When Si on V's site in alpha-V2O5 (space group Pmmn) is calculated with r²SCAN+rVV10 with HSE06 band edges, the acceptor ionization energy (0/-1) is 1.96 eV and the (0/-1) acceptor level below the conduction band is 1.30 eV. We ran r2SCAN on tetragonal NaFePd₂ (space group P4/mmm, tetragonal) and found that its net magnetic moment μ is 0.00 μ_B/atom. We ran r2SCAN on rhombohedral Ba₃Ni₇Al₂ (space group R3̄m, rhombohedral) and found that its average Ba Bader charge is 1.09 e, its average Ni Bader charge is -0.88 e and its average Al Bader charge is 1.46 e. When rhombohedral MgSb₂Te₄ (space group R3̄m, rhombohedral) is calculated with HSE06, the calculated direct band gap is 0.77 eV. When Sb replacing Ge (Sb_{Ge}) in tetragonal BeGeN₂ (space group I4̄2d, tetragonal) (in equilibrium with the phases into which the crystal would decompose) is calculated with r²SCAN with HSE06 band edges (remark: further charges may be stable), the E_form at the VBM (q = +1) is 0.56 eV and the E_form at the VBM (q = -1) is 8.37 eV. We ran r2SCAN on orthorhombic Gd₂CoSn₆ (space group Cmmm, orthorhombic) and found that its bulk modulus B is 67 GPa. We ran r2SCAN on Ba2CaAg6 (space group P6/mmm) and found that its V/N is 27.8 A^3/atom. We ran r2SCAN on trigonal Sr₃CrTi₂O₉ (space group P3̄m1, trigonal) and found that its net magnetic moment μ is 0.00 μ_B/atom.